First-principles data

| Compound | Symmetry | System | Method | Remark | Result | experiment |
|---|---|---|---|---|---|---|
| CaSO₄(010) [Cmcm] covered by HfN(100) [Fm3̄m] | - | - | r²SCAN+rVV10 | - | shortest distance across 2.27 Å; interface dipole 0.703 eV | - |
| Ti₂Nb₅B | Cmcm | - | GGA-PBEsol | - | volume 15.6 Å³/atom | - |
| TbHg(110) [Pm3̄m]/CaF₂(110) [Fm3̄m] Schottky contact | - | - | r²SCAN+rVV10 with HSE06 band edges | this method failed a lab check: a barrier's change between two metals on one substrate; 4f levels left out | electron barrier 1.50 eV; hole barrier 7.99 eV | - |
| RhSbTe | Pca21 | - | r²SCAN | - | shear modulus 72.1 GPa; Young's modulus 178 GPa; Poisson ratio 0.24; density 8.72 g/cm³; hydrostatic bulk modulus 113 GPa; universal anisotropy index 0.20 | RhSbTe (pyrite type): density 8.96 g/cm³ (298 K, X-ray density) |
| Y(SeO₃)F | P2₁/c | n-type carriers | r²SCAN + spin-orbit coupling | - | highest power factor over relaxation time (300 K) 12 ×10¹⁰ W/(m K² s); highest power factor over relaxation time (600 K) 23 ×10¹⁰ W/(m K² s); highest power factor over relaxation time (900 K) 29 ×10¹⁰ W/(m K² s) | - |
| Mg₂MnBr₆ | P3̄1m | - | HSE | - | calculated band gap 5.01 eV | - |
| HfTa₂WSi₂ | Fmm2 | neutral Hf on the W site, calculated in a cell of 36 atoms | HSE | - | density of states within about 0.4 eV of the Fermi level 0.440 states/eV per atom | - |
| MnTiO₃(011̄2) [R3̄] covered by GaN(112̄0) [P6₃mc] | - | - | r²SCAN+rVV10 | - | work of separation 2.56 J/m²; shortest distance across 1.89 Å; interface dipole 0.448 eV | - |
| ZrP₂Se | Pm | - | r²SCAN+rVV10 | - | interband onset 0.98 eV; sunlight absorbed by an opaque piece 57 %; daylight through a 10 nm film 29 %; width of hyperbolic range 0.00 eV; mean interband ε2 from 800 to 2500 nm 8.6 | - |
| Ti₃V | Fm3̄m | - | r²SCAN | - | volume 16.9 Å³/atom | - |
| Ag₂CdGeO₄ | I4̄ | - | r²SCAN | has imaginary modes; without LO-TO splitting | highest zone-center phonon 722 cm-1 | - |
| LiSmGe | P-62m | - | r²SCAN | - | vibrational free energy (50 K) 35 meV/atom; vibrational free energy (100 K) 31 meV/atom; vibrational free energy (200 K) 13 meV/atom; vibrational free energy (298 K) -16 meV/atom; vibrational free energy (600 K) -146 meV/atom; vibrational free energy (1000 K) -377 meV/atom | - |
| Sr₅Nb₄O₁₅ | P3̄m1 | - | r²SCAN | has imaginary modes | electronic permittivity 4.50; refractive index 2.12; birefringence 0.119; reflectance below the gap 0.129; electronic polarisability 41.1 Å³ per formula unit; highest polar longitudinal frequency 877 cm-1 | - |
| SiAs₄Se₈ | F4̄3m | n-type carriers | HSE06 + spin-orbit coupling | - | Seebeck coefficient at 900 K (doping 1e+18 per cm³) -525 μV/K; Seebeck coefficient at 900 K (doping 1e+19 per cm³) -370 μV/K; Seebeck coefficient at 900 K (doping 1e+20 per cm³) -185 μV/K; Seebeck coefficient at 900 K (doping 1e+21 per cm³) -52 μV/K | - |
| Sc₄Ru₃Pd | Cmmm | - | DFT-LDA | - | density of states within about 0.2 eV of the Fermi level 0.531 states/eV per atom | - |
| Ga3VO7 | R3m | (11-20) surface | r²SCAN | - | surface energy 1.56 J/m2 | - |